DFT results

We ran r2SCAN meta-GGA on monoclinic ZnSiP (C2/m) and found that its onset of interband transitions is 1.71 eV, its α_s (opaque sample) is 65 %, its daylight transmission at 10 nm thickness is 51 %, its bandwidth of hyperbolic dispersion is 0.00 eV and its average interband ε₂ between 800 and 2500 nm is 0.40.